{"compound": "HfTi3Si4", "space_group": "Pm", "method": "r²SCAN", "bulk modulus [GPa]": 155}
{"compound": "CaCoAuP", "space_group": "P4/nmm", "method": "r²SCAN", "quadrupole coupling size (Co) [MHz]": 19.4, "highest NQR line (Co) [MHz]": 4.15, "field gradient's asymmetry (P)": 0.00}